Calculated properties

Calculations on Mn5Si3O12 garnet with rVV10 yield a μ_spin(Mn) of 4.29 Bohr magnetons.
With r2SCAN+D3, we obtain for Ta2Mn3O8 (No. 88) (remark: D3 may have made this false) a μ_spin(Mn) of 4.20 Bohr magnetons.